Simulation summary

Calculations on NiFeHf6 (I4/mmm, #139) with PBEsol yield a conventional cell volume of 291.3 Å³ and a number of atoms in the cell of 16.

Calculations on Zn4Eu2Si3Ge (Amm2, #38) with PBEsol yield a unit cell volume of 356.0 Å³ and a number of formula units Z of 2.